Within r2SCAN meta-GGA, La2FeZnC (P4/mmm) is found to have an E_hull of 41 meV per atom, a cohesion energy of 4.53 eV/atom, a total DOS at the Fermi energy of 0.68 per eV per atom, an unrenormalized Sommerfeld coefficient γ_0 of 8.05 mJ/(mol K²) and a theoretical density of 6.32 g cm⁻³.

AgBaGe (Imm2) was studied in r2SCAN meta-GGA, where its E_hull equals 33 meV per atom, its cohesion energy equals 3.41 eV/atom, its total DOS at the Fermi energy equals 0.17 per eV per atom, its unrenormalized Sommerfeld coefficient γ_0 equals 1.20 mJ/(mol K²) and its theoretical density equals 6.64 g cm⁻³.

Within r2SCAN meta-GGA, PRuTi (Pnma) is found to have an E_hull of 0.0 meV per atom, a cohesion energy of 5.90 eV/atom, a total DOS at the Fermi energy of 0.72 per eV per atom, an unrenormalized Sommerfeld coefficient γ_0 of 5.10 mJ/(mol K²) and a theoretical density of 7.28 g cm⁻³.

Cu₄GeSb₃Sr₂ (P-4m2) was studied in r2SCAN meta-GGA, where its E_hull equals 17 meV per atom, its cohesion energy equals 3.55 eV/atom, its total DOS at the Fermi energy equals 0.28 per eV per atom, its unrenormalized Sommerfeld coefficient γ_0 equals 6.6 mJ/(mol K²), its theoretical density equals 6.75 g cm⁻³ and its E_form (SOC) equals -0.484 eV/atom.

Within r2SCAN meta-GGA, Zr4RhZn3 (P4/mmm) is found to have an E_hull of 24 meV per atom, a cohesion energy of 4.51 eV/atom, a total DOS at the Fermi energy of 0.47 per eV per atom, an unrenormalized Sommerfeld coefficient γ_0 of 8.88 mJ/(mol K²) and a theoretical density of 7.59 g cm⁻³.

Mn2Pd5Al (Pbam) was studied in r2SCAN meta-GGA, where its E_hull equals 0.0 meV per atom, its cohesion energy equals 4.45 eV/atom, its total DOS at the Fermi energy equals 0.23 per eV per atom, its unrenormalized Sommerfeld coefficient γ_0 equals 4.32 mJ/(mol K²) and its theoretical density equals 9.47 g cm⁻³.

Within r2SCAN meta-GGA, CaAgAs (P21/m) is found to have an E_hull of 8 meV per atom, a cohesion energy of 3.50 eV/atom, a total DOS at the Fermi energy of 0.001 per eV per atom, an unrenormalized Sommerfeld coefficient γ_0 of 0.009 mJ/(mol K²) and a theoretical density of 5.76 g cm⁻³.

Within r2SCAN meta-GGA, Zr5RhZn4 (P4/mmm) is found to have an E_hull of 20 meV per atom, a cohesion energy of 4.39 eV/atom, a total DOS at the Fermi energy of 0.42 per eV per atom, an unrenormalized Sommerfeld coefficient γ_0 of 10.0 mJ/(mol K²) and a theoretical density of 7.48 g cm⁻³.

Within r2SCAN meta-GGA, Ru₂Y₄Zn (R-3m) is found to have an E_hull of 55 meV per atom, a cohesion energy of 4.67 eV/atom, a total DOS at the Fermi energy of 0.63 per eV per atom, an unrenormalized Sommerfeld coefficient γ_0 of 10.43 mJ/(mol K²) and a theoretical density of 6.49 g cm⁻³.

Al₁₂Mg₁₆Zr (R3m) was studied in r2SCAN meta-GGA, where its E_hull equals 36 meV per atom, its cohesion energy equals 2.68 eV/atom, its total DOS at the Fermi energy equals 0.36 per eV per atom, its unrenormalized Sommerfeld coefficient γ_0 equals 24.9 mJ/(mol K²) and its theoretical density equals 2.36 g cm⁻³.

Sc8CS4 (R-3m) was studied in r2SCAN meta-GGA, where its E_hull equals 34 meV per atom, its cohesion energy equals 5.42 eV/atom, its total DOS at the Fermi energy equals 0.43 per eV per atom, its unrenormalized Sommerfeld coefficient γ_0 equals 13.1 mJ/(mol K²) and its theoretical density equals 3.36 g cm⁻³.

AgCu₄Hf (F-43m) was studied in r2SCAN meta-GGA, where its E_hull equals 0.0 meV per atom, its cohesion energy equals 4.29 eV/atom, its total DOS at the Fermi energy equals 0.58 per eV per atom, its unrenormalized Sommerfeld coefficient γ_0 equals 8.16 mJ/(mol K²), its theoretical density equals 10.92 g cm⁻³ and its E_form (SOC) equals -0.151 eV/atom.